{"compound": "HfBeSi", "space_group": "P6₃/mmc, No. 194", "method": "r2SCAN meta-GGA", "unit cell volume (6 atoms) [Å³]": 84.00}
{"compound": "Ba₄Ti₇TaAs₈O₄", "space_group": "Pmmm, No. 47", "method": "r2SCAN meta-GGA", "cell volume V [Å³]": 487.2, "number of formula units Z": 1}
{"compound": "K2NaH2F", "space_group": "Cm", "method": "r2SCAN meta-GGA", "volume of the unit cell [Å³]": 442.2, "number of atoms in the cell": 24}
{"compound": "Na₃Ni₅O₁₀Br₂", "space_group": "P1, No. 1", "method": "r²SCAN+U", "unit cell volume (20 atoms) [Å³]": 295.6}
{"compound": "Hg₂HfI₆", "space_group": "R-3, No. 148", "method": "vdW-DF3-opt2", "unit cell volume (hexagonal axes, 27 atoms) [Å³]": 1005, "volume per atom [Å³]": 37.23}
{"compound": "AlNi₇", "space_group": "P2/m, No. 10", "method": "r2SCAN meta-GGA", "cell volume V [Å³]": 86.54, "number of atoms in the cell": 8}
{"compound": "Ta₂₄W₇Sb", "space_group": "Fmmm, No. 69", "method": "r2SCAN meta-GGA", "conventional cell volume [Å³]": 2250, "number of formula units Z": 4}
{"compound": "AgFeS₂O₈", "space_group": "C2/m, No. 12", "method": "DFT (PBEsol)", "cell volume V (Z = 2) [Å³]": 306.8, "volume per atom [Å³]": 12.78}
{"compound": "HgZnSe₂", "space_group": "R3m, No. 160", "method": "MACE-MPA-0 (machine-learned potential)", "volume of the conventional unit cell (hexagonal axes) [Å³]": 652.0, "number of formula units Z": 6, "volume per atom [Å³]": 27.17}
{"compound": "SrBi₅", "space_group": "P4/mmm, No. 123", "method": "r2SCAN meta-GGA", "unit cell volume [Å³]": 200.6, "number of atoms in the cell": 6}
{"compound": "RhBO₃", "space_group": "R-3c, No. 167", "method": "HSE06 hybrid DFT", "cell volume V (hexagonal axes) [Å³]": 267.0, "number of atoms in the cell": 30, "volume per atom [Å³]": 8.900}
{"compound": "Nd₄ZnGa₃", "space_group": "Im-3m, No. 229", "method": "r2SCAN meta-GGA", "unit-cell volume (Z = 2) [Å³]": 401.3}
{"compound": "HfTiZr₄Si₄", "space_group": "P4/m, No. 83", "method": "PET-OMat-S (machine-learned potential)", "volume of the conventional unit cell (10 atoms) [Å³]": 181.5}
{"compound": "V₃ReS₄Se₄", "space_group": "P-6m2, No. 187", "method": "PBE+D3(BJ)", "cell volume V [Å³]": 215.8, "number of formula units Z": 1}
{"compound": "Rb2YGaCl6", "space_group": "R-3", "method": "r²SCAN+rVV10", "unit cell volume (hexagonal axes) [Å³]": 927.0, "number of atoms in the cell": 30, "volume per atom [Å³]": 30.90}
{"compound": "TiCu₂Al", "space_group": "P4/mmm, No. 123", "method": "r2SCAN meta-GGA", "conventional cell volume [Å³]": 54.74, "number of formula units Z": 1}